Computed values

At the HSE06 level, MgCaF₄ (space group P4/nbm, tetragonal) shows a computed least direct gap of 9.33 eV and a computed band gap with spin-orbit coupling of 9.32 eV.
According to HSE06, Zn3In2Se6 (space group R3) has a computed least direct gap of 1.89 eV and a computed band gap with spin-orbit coupling of 1.80 eV.
At the HSE06 level, C₁₀H₈Cl₂N₂OPb (space group C2, monoclinic) shows a computed least direct gap of 3.13 eV, a computed band gap with spin-orbit coupling of 3.02 eV and a computed least direct gap with spin-orbit coupling of 3.09 eV.
At the HSE06 level, Y₅O₁₀Se₂Br₃ (space group C2/m, monoclinic) shows a computed least direct gap of 5.01 eV, a computed band gap with spin-orbit coupling of 4.88 eV and a computed least direct gap with spin-orbit coupling of 4.95 eV.
At the HSE06 level, monoclinic CrBiO₃ shows a computed least direct gap of 3.10 eV.
According to HSE06, Rb3Na(SeO3)2 (space group P-3m1) has a computed least direct gap of 5.68 eV and a computed band gap with spin-orbit coupling of 5.49 eV.
According to GW (G0W0@r²SCAN), Al₂TeSe₄ (space group I4/m, tetragonal) has a computed least direct gap of 2.89 eV, a quasiparticle weight at valence top of 0.77, a quasiparticle weight at conduction bottom of 0.78, a computed band gap with spin-orbit coupling of 2.42 eV and a computed least direct gap with spin-orbit coupling of 2.78 eV.
At the HSE06 level, ZnCuBa₂O₂Se₂ (space group P3m1, trigonal) shows a computed least direct gap of 1.49 eV.